Computed values

Crystal & Space group & Method & Theoretical least direct gap [eV] & Theoretical band gap with spin-orbit coupling [eV] & Quasiparticle weight at valence top & Quasiparticle weight at conduction bottom \\
\hline
thortveitite-type Mn2P2O7 & C2/m & GW (G0W0@r2SCAN) & 6.32 & 6.30 & 0.79 & 0.83 \\